With r2SCAN+rVV10, we obtain for ZrMo2O8(20-1) deposited on BaZnOS(001) a work of separation of 0.78 J/m², a shortest distance across of 2.08 Å and an interface dipole of 1.07 eV.

With r2SCAN, we obtain for CaYCu4 [Immm] an absorption of a small sphere in water (400 to 700 nm) of 25 μm²/μm³ and an absorption of a small sphere in water (700 to 1350 nm) of 5.0 μm²/μm³.

Calculations on Sc2IrNi2Pt [C2/c] (shear strain of +2.25% between the [001] and [010] directions) with HSE06 yield a theoretical band gap of 0.00 eV.

Calculations on NaTlCa2I6 [R3] with r2SCAN+rVV10 yield a field gradient Vzz (Na) of 0.112 ×10²¹ V/m², a field gradient's asymmetry (Na) of 0.00, a quadrupole coupling size (Na) of 0.281 MHz, a highest NQR line (Na) of 0.141 MHz, a field gradient Vzz (Tl) of 4.99 ×10²¹ V/m² and a field gradient's asymmetry (Tl) of 0.00.

Calculations on Na3Tl5 [I4/mmm] with r2SCAN yield a states at the Fermi level per eV per atom of its element (Tl 6s) of 0.074 and a states at the Fermi level per eV per atom of its element (Tl 6p) of 0.61.

With r2SCAN, we obtain for Ni2ZrSb [P63/mmc] an electron phonon coupling lambda of 0.52, a three lowest branches share of lambda of 30 %, a superconducting temperature of 1.3 K, a superconducting temperature anisotropic of 1.8 K, a superconducting temperature by McMillan's formula of 1.5 K and a superconducting temperature by Allen and Dynes formula of 1.5 K.

Calculations on the In(101)/1L α-In2Se3 (tetrahedral In down) contact with r2SCAN+rVV10 with HSE06 band edges (remark: this method failed a lab check: a barrier's change between two contacts, against spectra) yield an electron barrier of 0.18 eV and a hole barrier of 1.358 eV.

With r2SCAN+rVV10, we obtain for K3SbO4 [P2/c] a magnetic moment of 0.00 μB/atom.

With PBEsol, we obtain for V2InO6 [C2/m] (ε_biax = +2.25% in the (001) plane) a theoretical band gap of 0.00 eV.

Calculations on Ge2As2Te5(0001) with a Li2S(111) overlayer with r2SCAN+rVV10 with HSE06 band edges yield a valence offset (film less substrate) of -1.15 eV and a conduction offset (film less substrate) of 2.72 eV.

Calculations on Nb incorporated on the Ta sublattice (Nb_{Ta}) in TaWS4 [Pmmn] (1 out of 4) with r2SCAN+D3(BJ) yield a substitution energy of -0.02 eV.

With PBEsol, we obtain for Na2HgSiSe3Te [Cm] an electron effective mass of 0.14 m_e.

Calculations on Fm-3m TiC(100) on P63mc AlN(10-10) with r2SCAN+rVV10 yield a shortest distance across of 1.55 Å and an interface dipole of 0.665 eV.

Calculations on HoIr2 [Fd-3m] with r2SCAN yield a wavelength (dip in reflectance) of 520 nm and a reflectance (dip in reflectance) of 62 %.

With PBEsol, we obtain for Rb2TeBr4I2 [C2/m] a volume of 37.3 Å³/atom.

Calculations on Cu2MnGaSe4 [I-4] with r2SCAN yield a log moment slope with log volume of 0.50 and a hydrostatic bulk modulus of 65.3 GPa.

With r2SCAN+rVV10, we obtain for BaSnO3(100) deposited on ThOTe(001), coincidence cell 2 a work of separation of 0.391 J/m², a shortest distance across of 3.26 Å and an interface dipole of 0.386 eV.

Calculations on TaP2O7 [P21] with r2SCAN yield an other spins edge below the valence band top of 4.39 eV and an other spins edge above the conduction band bottom of 0.43 eV.

With r2SCAN + spin-orbit coupling, we obtain for WCrCoIr [Pmmm] a magnetic anisotropy constant of 8.30 MJ/m³, a magnetic anisotropy energy of 1.4 meV per magnetic atom, a magnetic anisotropy field of 99 T, a magnetic hardness parameter of 15.33 and a spin magnetisation of 0.21 T.

Calculations on electron carriers in ferruccite (sodium borofluoride) with HSE06 + spin-orbit coupling yield a Seebeck coefficient at 300 K (doping 1e+18 per cm³) of -434 μV/K, a Seebeck coefficient at 300 K (doping 1e+19 per cm³) of -241 μV/K and a Seebeck coefficient at 300 K (doping 1e+20 per cm³) of -84 μV/K.

Calculations on Fr2NaInF6 [Fm-3m] with mTASK yield a theoretical band gap of 8.50 eV.

With SevenNet-0 (machine-learned potential), we obtain for CaScCu2Ge2 [P-3m1] a volume of 18.5 Å³/atom.

With spin-polarised G0W0 from HSE06 (with r2SCAN+U's spin-orbit coupling added), we obtain for CuMgNiO3 [Cm] (start: HSE06) a margin from the conduction edge up to the lowest empty d level by G0W0 from HSE06 with spin-orbit coupling of 0.00 eV.

Calculations on BiNiTaO6 [P42nm] (at 300 K) with r2SCAN+U yield a frequency below which heat is carried in 100 nm grains (50%) of 77 cm-1 and a frequency below which heat is carried in 100 nm grains (90%) of 246 cm-1.

With r2SCAN, we obtain for marcasite-type ruthenium diarsenide [Pnnm] (at a temperature of 600 K) a lattice thermal conductivity (a) of 16 W/(m K), a lattice thermal conductivity (b) of 16 W/(m K) and a lattice thermal conductivity (c) of 18 W/(m K).

With r2SCAN+rVV10 with HSE06 band edges, we obtain for TmIn3(100)/Ge(100) (remark: this method failed a lab check: a barrier's change between two metals on one substrate; 4f levels left out) an electron barrier of 0.600 eV and a hole barrier of 0.0706 eV.

With r2SCAN+rVV10, we obtain for cadmium diarsenide [P21/c] a distance to the next valence band of 0.00 eV.

With MACE-MPA-0 (machine-learned potential), we obtain for Mg2CdPbSeTe3 [Pm] a volume of 36.1 Å³/atom.

Calculations on PbPtPuO6 [P-31c] with r2SCAN yield an energy above hull of 182 meV/atom, a cohesive energy of 4.78 eV/atom, a density of 9.16 g/cm³ and a formation energy with spin-orbit coupling of -1.635 eV/atom.

With r2SCAN+rVV10, we obtain for C6N3S2F8 [P-1] a distance to the next valence band of 2.26 eV.

With r2SCAN+rVV10, we obtain for PdCoO2(01-12) deposited on Ti2O(01-11) a work of separation of 3.46 J/m², a shortest distance across of 1.89 Å and a contact potential of 1.56 eV.

Calculations on AgAl5 [P4/mmm] with r2SCAN yield a formation energy of 0.01 eV/atom.